SevenNet-l3i5 (machine-learned potential) gives TaAuAl (P63/mmc) a lowest zone-centre optic mode frequency (negative when imaginary) of 51.38 cm⁻¹.

DFT-r2SCAN gives Sr2Al2Si2PN5 (P1) a lowest zone-centre optic mode frequency (negative when imaginary) of 97.27 cm⁻¹, an average ε_∞ of 5.318 and a directionally averaged long-wavelength refractive index of 2.306.

PET-MAD-S 1.6 (machine-learned potential) gives Al3NPAs (Imm2) (at 7.5 GPa) a volume per atom of 16 Å3/atom.

DFT-r2SCAN gives Sr3Sc2TeO9 (P-3m1) an electron DOS mass m_de of 1.1 m_e, an effective density of states in the conduction band at room temperature of 3.1e+19 per cm³, an energy distance from the lowest conduction band to the next of 0.71 eV, a hole effective mass of 1.6 m_e, a m_h* (DOS) of 1.9 m_e and an effective DOS N_v (T = 300 K) of 6.6e+19 per cm³.

DD-RSH-CAM with spin-orbit coupling predicts that LiLaMo6Se6S2 (P1) has a theoretical minimum direct energy gap less the fundamental gap with the dielectric-dependent range-separated hybrid DD-RSH-CAM of 0.22 eV.

DFT-PBEsol predicts that RbCsSc2S4 (P-6m2) has a direction-averaged hole mass m_h (harmonic mean) of 0.586 m_e.

r2SCAN+rVV10 shifted to the HSE06 gap gives CuAlIBr3 (P1) a n(589 nm) at 33° from c of 1.93, an index of refraction at 18° to the a-axis for a wavelength of 589 nm of 1.95 and a refractive index n at 55° from [010] (λ = 589 nm) of 1.98.

DFT-r2SCAN gives MgAu(SeO3)2 (C2/m) a minimum selenium–oxygen bond distance d_min of 1.64 Å, a minimum magnesium–oxygen bond distance d_min of 2.03 Å and a minimum gold–oxygen bond distance d_min of 2.16 Å.

DFT-r2SCAN gives ScMgAg (Pnma) a reflectance (λ = 450 nm) of 49 %, a reflectance (λ = 550 nm) of 58 %, a reflectance (λ = 633 nm) of 67 % and a reflectance (λ = 650 nm) of 68 %.

r2SCAN+rVV10 gives RbTl4Br5 (Immm) a m_e*[010] of 0.39 m_e, an electron effective mass along the a axis of 0.40 m_e and a m_e* along c of 7.3 m_e.

DFT-HSE06 gives Ti2ON2 (P1) a theoretical band gap of 2.1 eV.

DFT-r2SCAN predicts that La3Rh7P2 (Cmmm) has a formation enthalpy of -1.0 eV atom⁻¹.